compound & symmetry & method & remark & result \\
\hline
CaSnPb2 & No. 123 & PET-OMAD-S (machine-learned potential) & - & unit-cell volume 111.3 Å³; number of atoms in the cell 4 \\
CoCuAl2 & No. 123 & SevenNet-l3i5 (machine-learned potential) & doubtful: it relaxed to a cell whose proportions differ from the given one's by over 8% & unit-cell volume 51.21 Å³; number of formula units Z 1 \\
Zn2SSe & No. 25 & PET-MAD-S 1.6+D3(BJ) (machine-learned potential) & - & unit-cell volume 249.2 Å³; number of formula units Z 3 \\
Ba3NiIrO6 & No. 167 & PBE+U & - & unit-cell volume (hexagonal axes) 1029 Å³; number of formula units Z 6 \\
AlVC2 & No. 160 & DFT (PBEsol) & - & unit-cell volume (hexagonal axes) 140.4 Å³; number of formula units Z 3 \\
NaZnAs & P4/nmm & PET-OMAD-S (machine-learned potential) & - & unit-cell volume (Z = 2) 120.0 Å³ \\
Cd2SnMg2Se5 & No. 107 & MACE-MPA-0 (machine-learned potential) & - & unit-cell volume (Z = 2) 470.7 Å³ \\
Hf2TaSe6 & P-3m1 & vdW-DF & - & unit-cell volume 243.5 Å³; number of atoms in the cell 9; volume per atom 27.05 Å³ \\
Ta3Mo & No. 51 & PET-OMAD-S (machine-learned potential) & - & unit-cell volume (8 atoms) 136.0 Å³ \\
TlCl2 & No. 88 & r2SCAN+rVV10 & - & unit-cell volume 732.7 Å³; number of formula units Z 8 \\
Si3O4 & No. 14 & vdW-DF3-opt1 & - & unit-cell volume (Z = 2) 137.0 Å³ \\
Cr4Se4Cl3F & R3m & DFT (r2SCAN) & - & unit-cell volume (hexagonal axes, Z = 3) 763.2 Å³ \\